| formula | space group | system | theory | remark | result |
|---|---|---|---|---|---|
| SrAgGa | P63/mmc | - | DFT (r2SCAN) | - | electrons per atom (filled shells, Ag 4d) 9.8; band centre from the Fermi level (filled shells, Ag 4d) -5.02 eV; electrons per atom (filled shells, Ga 4s) 1.6; band centre from the Fermi level (filled shells, Ga 4s) -6.10 eV; electrons per atom (filled shells, Ga 4p) 2.8; band centre from the Fermi level (filled shells, Ga 4p) -1.54 eV |
| Cs3NbO8 | I-42m | on the lattice of Rb3NbO8 | evGW@r2SCAN | - | calculated band gap 6.7 eV |
| Rb3AcNp2Te6 | C2/m, No. 12 | - | r2SCAN+rVV10 | - | electron effective mass 0.55 m_e |
| Y2IrGe2 | P4/mbm | - | DFT (r2SCAN) | - | plasma frequency 3.25 eV; rms Fermi velocity 4.18 ×10⁵ m/s; resistivity times mean free path 20.2 ×10⁻¹⁶ Ω m²; lowest plasma frequency 3.16 eV; highest plasma frequency 3.41 eV; resistivity times mean free path along best axis 17.7 ×10⁻¹⁶ Ω m² |
| Ba6Co11Ga2O26 | P-3m1 | - | r2SCAN+U | - | hole mass (in the ab plane) 8.9 m_e |
| HfS3 | P21/m, No. 11 | - | DFT (r2SCAN) | - | Frohlich mass (hole) 0.89 m_e; Frohlich mass (electron) 0.95 m_e |
| TiCo2Al5 | I4/mmm | - | DFT (r2SCAN) | - | energy of the cheapest swap of two unlike atoms 1.83 eV |
| ordered W0.875Mo0.125 | Im-3m, No. 229 | dilute Sn impurity | DFT (r2SCAN) | it replaces W; with a chemical potential of 0.0 eV for the replaced atom | heat of solution from its element 1.55 eV |